DFT results

Formula; Space group; Method; Result
hexagonal lead magnesium sulfide (PbMgS2); #187; rev-vdW-DF2; "unit-cell volume 237.9 Å³; number of atoms in the cell 8"
tetragonal KMoO5PCl; #129; r²SCAN+U; unit-cell volume (18 atoms) 306.7 Å³
monoclinic ordered Hf0.5Zr0.5MoC2; #12; DFT (PBEsol); "unit-cell volume (16 atoms) 178.2 Å³; volume per atom 11.14 Å³"
cubic GdPdBi intermetallic; #216; revPBE+D3; "unit-cell volume (Z = 4) 292.9 Å³; volume per atom 24.41 Å³"